* B1 CsH: MS2 conventional cell volume (Z = 4) 260.8 Å³, volume per atom 32.60 Å³
* AlRh3Fe2 (P-3m1): r2SCAN conventional cell volume (6 atoms) 80.10 Å³
* NiFe3Mn4 (P4/mmm): MEAM (force field) conventional cell volume (Z = 1) 95.47 Å³
* SiSb (P-6m2): PBEsol conventional cell volume (Z = 1) 42.61 Å³